First-principles data

TiMo2 in Cmcm was studied in r2SCAN, where its cell volume V equals 188.5 Å³ and its number of formula units Z equals 4.

Within SCAN, InSb is found to have a cell volume V (Z = 4) of 278.2 Å³.

tetragonal CsNa$_{2}$Pb$_{2}$Cl$_{7}$ in I4/mmm, #139 was studied in PBEsol, where its cell volume V (Z = 6) equals 2177 Å³.

Within rVV10, GeRhTe3 in R-3 (remark: doubtful: it relaxed to a cell whose proportions differ from the given one's by over 8%) is found to have a cell volume V (hexagonal axes) of 827.8 Å³ and a number of formula units Z of 6.

Within LDA, tetragonal Ta$_{2}$CoRu$_{5}$ in I4/mmm, #139 is found to have a cell volume V (Z = 2) of 218.9 Å³.

hexagonal Sc$_{5}$C$_{3}$N in P6$_{3}$mc, #186 was studied in HSE06, where its cell volume V equals 279.1 Å³ and its number of formula units Z equals 2.

triclinic CdBiAsO$_{5}$ in P$\bar{1}$, #2 was studied in r2SCAN, where its cell volume V equals 233.4 Å³ and its number of atoms in the cell equals 16.

monoclinic Hg$_{2}$Pt$_{2}$Ga in C2/c, #15 was studied in r2SCAN, where its cell volume V (20 atoms) equals 383.8 Å³ and its volume per atom equals 19.19 Å³.